NbGe2O6 (P-31m); DFT (r2SCAN); conventional cell volume (9 atoms) 91.58 Å³